SrCaZrPbO6 (#146)
functional: SevenNet-0 (machine-learned potential)
cell volume per atom: 14.6 Å³/atom